First-principles data

According to DFT (PBE), tetragonal CeFe2P2 (cerium iron phosphide) [I4/mmm] has a theoretical density of 7.03 g/cm3, an E_coh per atom of 5.25 eV per atom and a N(EF) of 0.68 per eV per atom.
At the r2SCAN meta-GGA level, SrMgSbF [P4/nmm] shows a high-frequency dielectric constant ε∞ (r2SCAN) of 6.36.
At the DFT (PBEsol) level, tetragonal Al3PSb2 [I-4m2] shows a wavenumber of the lowest-lying optical phonon at the Brillouin zone centre (negative if imaginary) of 58.97 cm-1, an orientation-averaged phonon thermal conductivity at room temperature of 23.08 W/(m K), a κ_lat ⊥ c at room temperature of 26.09 W/(m K) and an average lattice thermal conductivity of the isotopically pure crystal at room temperature of 23.41 W/(m K).
According to r²SCAN+rVV10, orthorhombic Rb2AuP (rubidium gold phosphide) [Cmcm] has a frequency of the lowest-lying optic mode at the zone centre of 47 cm-1 and a highest Γ-point phonon frequency including LO–TO splitting of 313 cm-1.
According to HSE06 hybrid DFT, rhombohedral SnGeSeTe [R3m] has a calculated E_gap of 0.37 eV.
At the r²SCAN+rVV10 level, rhombohedral AlSbO3 [R-3] shows a frequency of the lowest-lying optic mode at the zone centre of 149 cm-1 and a highest Γ-point phonon frequency including LO–TO splitting of 823 cm-1.
According to anisotropic Eliashberg theory in PBEsol, cubic intermetallic Rh4Cd3Sn [Im-3m] has a superconducting critical temperature Tc (anisotropic Migdal–Eliashberg) of 0.0 K.
According to HSE06 hybrid DFT, tetragonal SrInGaTe4 (strontium indium gallium telluride) [I-4] has a formation enthalpy of -0.84 eV per atom.
According to HSEsol, kesterite Cu2ZnGeTe4 has a volume of 26.5 Å^3/atom.
At the r²SCAN+rVV10 level, BiSbO3 [P21/c] shows a formation enthalpy of -1.39 eV per atom.
According to r2SCAN meta-GGA, VBO4 [I-4] has a theoretical density of 2.49 g/cm3, a ΔE vs. competing phases of 10 meV/atom and an E_coh per atom of 6.19 eV per atom.
According to r²SCAN, of the electrons alone, at long wavelengths, monoclinic Ca2MgGaN3 (calcium magnesium gallium nitride) [Cm] has an index of refraction (n) of 2.379 and a birefringence Δn of 0.170.
According to a learned potential, Reuss's bound at 300 K, on a structure that the potential relaxed and DFT didn't, rhombohedral intermetallic Ba2Au17 [R-3m] has a Reuss bulk modulus at room temperature from a machine-learning interatomic potential of 118.3 GPa.
At the DFT-LDA level, hydrophilite (calcium chloride) shows a VRH shear modulus G of 10.61 GPa, a Young's modulus (Voigt–Reuss–Hill average) of 28.94 GPa, a Poisson's ratio (Voigt–Reuss–Hill average) of 0.363, a longitudinal acoustic velocity (polycrystalline average) of 4.527 km/s and an isotropic aggregate VS of 2.097 km/s.
According to DFT (PBEsol), trigonal BAlP2 [P3m1] has a VRH shear modulus G of 71.38 GPa, a Young's modulus (Voigt–Reuss–Hill average) of 175.6 GPa, a single-crystal elastic constant C11 of 200.6 GPa, a single-crystal elastic constant C12 of 49.24 GPa and a single-crystal elastic constant C13 of 46.51 GPa.
According to r²SCAN+rVV10, orthorhombic K2GeAs2 [Ibam] has a total magnetic moment per atom of 0.00 μB per atom.
According to DFT (PBEsol), gallium arsenide (GaAs) (-3% biaxial strain in the (111) plane) has an elastic strain energy of 22.18 meV/atom and an average in-plane stress (tensile positive) of -5.369 GPa.
At the DFT (PBEsol) level, Mg2NiAgSb2 [P-4m2] (remark: doubtful: the cell and its end members may not have kept one structure) shows a ΔE_mix vs. F-43m MgNiSb and F-43m MgAgSb of -3.414 meV/atom.
At the DFT (PBE) level, trigonal Na2SeO [P31m] shows a calculated lowest direct bandgap of 1.212 eV.
At the r2SCAN meta-GGA level, SrPtGa3 [Cmcm] shows a minimum over directions of the r2SCAN phonon-limited resistivity ρ at room temperature of 20.96 uOhm cm, a ratio of the largest to the smallest principal resistivity calculated with r2SCAN of 1.37, a ρph(77 K) from Ziman's formula with r2SCAN of 4.37 uOhm cm, a phonon-limited temperature coefficient of resistivity α (r2SCAN, 300 K) of 0.352 % per K, a Drude relaxation time at room temperature (r2SCAN) of 12.1 fs and a r2SCAN plasma frequency of 4.13 eV.
According to r²SCAN+rVV10, monoclinic Eu2SiO3S [C2/m] has a calculated minimum direct band gap of 0.74 eV.
According to DFT (PBEsol), LaPd2Pb [P4/mmm] has a formation enthalpy of -0.55 eV per atom.
At the r2SCAN meta-GGA level, Hf3Si3N8 [Imm2] (at 16 GPa) shows a calculated E_gap of 2.09 eV.
According to r2SCAN meta-GGA, delafossite LuAgO2 [R-3m] has a formation enthalpy of -2.46 eV per atom.